Formula; Symmetry; Case; Method; F adsorption energy (r2SCAN) [eV]
FeNiP; Pnma, #62; (210) surface plane; r²SCAN; -0.29